FeRh₂ (Cmmm); r²SCAN; E above hull: 60 meV atom⁻¹; cohesive energy per atom: 5.28 eV per atom; Fermi-level density of states: 0.92 per eV per atom; bare electronic specific heat coefficient γ: 6.51 mJ/(mol K²); ρ: 10.81 g/cm^3
CaFeNiAs₂ (I4̄m2); r²SCAN; E above hull: 12 meV atom⁻¹; cohesive energy per atom: 4.07 eV per atom; Fermi-level density of states: 0.39 per eV per atom; bare electronic specific heat coefficient γ: 4.55 mJ/(mol K²); ρ: 5.82 g/cm^3